Computed values

AlGaAg<sub>2</sub>Te<sub>4</sub> (I-4)
functional: r²SCAN+rVV10
energy above hull (E<sub>hull</sub>): 1 meV/atom
cohesive energy of the solid: 3.24 eV atom⁻¹
volumetric mass density: 5.66 g/cm³
spin-orbit-corrected formation energy per atom: -0.340 eV atom⁻¹